Hf<sub>3</sub>GeN in Cmcm, No. 63, biaxial ε<sub>∥</sub> = -1.6%, (100) plane by DFT (PBEsol) -> near-Fermi-level density of states (DOS, window half-width ≈ 0.2 eV) 0.389 states/eV per atom, elastic strain energy 7.209 meV per atom, mean biaxial stress (tension positive) -4.584 GPa
MgCoFe<sub>4</sub>O<sub>8</sub> in R3m, No. 160, T = 300 K by r2SCAN+U -> phonon thermal conductivity in the a direction inside one 100 nm grain 8.6 W/mK, b-axis lattice thermal conductivity of a single 100 nm grain 8.6 W/mK, κ<sub>L</sub> ∥ c (within one 100 nm grain) 8.0 W/mK